Calculated properties

## Pd₂Ni₃ (space group R3̄m), (101̄1) slab, film thickness 4.5 Å
PBEsol+DMFT results
γ: 106.65 mJ/(mol K²)

## LaRu₂GeP (space group I4mm), (100) slab, film thickness 4.1 Å
PBEsol+DMFT results
γ: 11.290 mJ/(mol K²)

## CrIr₃ (space group Pm3̄m), (111) slab, film thickness 6.5 Å
PBEsol+DMFT results
γ: 12.120 mJ/(mol K²)

## Co₃Al₄ (space group I4/mmm), (001) biaxial strain, ε∥ = +1.5%, ε⊥ = 0
PBEsol+DMFT results
γ: 49.245 mJ/(mol K²)

## Y₃RhAl₃Ge₂ (space group P6̄2m)
PBEsol+DMFT results
γ: 6.039 mJ/(mol K²)

## MgZrIrCo (space group P4̄3m)
PBEsol+DMFT results
γ: 9.152 mJ/(mol K²)

## Y₃Ru₂Al (space group P4/mmm)
PBEsol+DMFT results
γ: 7.956 mJ/(mol K²)

## TaTiPtAl₃ (space group P6₃mc)
PBEsol+DMFT results
γ: 12.456 mJ/(mol K²)